{"compound": "Ba3AlF9", "space_group": "Pnma, #62", "system": "sulfur substituting for fluorine (S_F), site 4c at 0.36 0.25 0.65, in the growth that favours it most", "method": "r2SCAN with HSE06 band edges", "remark": "further charges may be stable", "defect formation energy at mid-gap [eV]": 1.56}
{"compound": "Cu2O3", "space_group": "Fdd2", "system": "F on O's site, site 8a at 0 0 0.08, in equilibrium with the phases into which the crystal would decompose", "method": "r2SCAN with HSE06 band edges", "remark": "further charges may be stable", "defect formation energy at mid-gap [eV]": -0.25}
{"compound": "Ca2ZrO4", "space_group": "Pbam, #55", "system": "aluminum substituting for zirconium (Al_Zr), in the growth that favours it most", "method": "r2SCAN with HSE06 band edges", "defect formation energy at mid-gap [eV]": 0.65}
{"compound": "stibnite-type BiSbSe3", "system": "bismuth vacancy defect (Vac_Bi), in the growth that favours it most", "method": "r2SCAN+rVV10 with HSE06 band edges", "remark": "further charges may be stable", "defect formation energy at mid-gap [eV]": 1.03}
{"compound": "Mg2Cd3TeS4", "space_group": "I-4m2, #119", "system": "hydrogen at an interstitial site (H_i), in the growth that favours it most", "method": "r2SCAN+rVV10 with HSE06 band edges", "defect formation energy at mid-gap [eV]": 1.70}
{"compound": "Sr4RhTaO8", "space_group": "Cmmm", "system": "Rh vacancy, in the growth that favours it most", "method": "r2SCAN with HSE06 band edges", "remark": "further charges may be stable", "defect formation energy at mid-gap [eV]": 0.34}
{"compound": "rhombohedral tetraaluminium tricarbide", "system": "carbon interstitial (C_i), in the growth that favours it most", "method": "r2SCAN with HSE06 band edges", "defect formation energy at mid-gap [eV]": 3.60}
{"compound": "CsTeSe3", "space_group": "P2_1/c, #14", "system": "arsenic substituting for selenium (As_Se), site 4e at 0.45 0.2 0.58, in the growth that favours it most", "method": "r2SCAN+rVV10 with HSE06 band edges", "remark": "further charges may be stable", "defect formation energy at mid-gap [eV]": 0.55}
{"compound": "MgTe2O5", "space_group": "Pbcn", "system": "Cl on O's site, site 8d at 0.19 0.21 0.18, in the growth that favours it most", "method": "r2SCAN with HSE06 band edges", "defect formation energy at mid-gap [eV]": 1.98}
{"compound": "kesterite Cu2BeSnSe4", "system": "aluminum substituting for tin (Al_Sn), in the growth that favours it most", "method": "r2SCAN with HSE06 band edges", "defect formation energy at mid-gap [eV]": 0.17}
{"compound": "Sc2O2S (scandium oxysulphide)", "space_group": "P6_3/mmc, #194", "system": "scandium interstitial (Sc_i), in the growth that favours it most", "method": "r2SCAN with HSE06 band edges", "remark": "further charges may be stable", "defect formation energy at mid-gap [eV]": 3.63}
{"compound": "Dy2OS2", "space_group": "Pnma, #62", "system": "fluorine substituting for oxygen (F_O), in the growth that favours it most", "method": "r2SCAN with HSE06 band edges", "remark": "further charges may be stable", "defect formation energy at mid-gap [eV]": -0.83}
{"compound": "α-cristobalite GeO2", "space_group": "P41212", "system": "interstitial H, in the growth that favours it most", "method": "r2SCAN with HSE06 band edges", "defect formation energy at mid-gap [eV]": 0.23}
{"compound": "YMgInS4", "space_group": "Imma, #74", "system": "yttrium vacancy defect (Vac_Y), in the growth that favours it most", "method": "r2SCAN with HSE06 band edges", "remark": "further charges may be stable", "defect formation energy at mid-gap [eV]": 2.48}
{"compound": "AgBiSCl2", "space_group": "Cmcm, #63", "system": "tin substituting for bismuth (Sn_Bi), in the growth that favours it most", "method": "r2SCAN with HSE06 band edges", "defect formation energy at mid-gap [eV]": 0.18}
{"compound": "ScSiTe3", "space_group": "P-31m, #162", "system": "fluorine substituting for tellurium (F_Te), in the growth that favours it most", "method": "r2SCAN+rVV10 with HSE06 band edges", "defect formation energy at mid-gap [eV]": 1.55}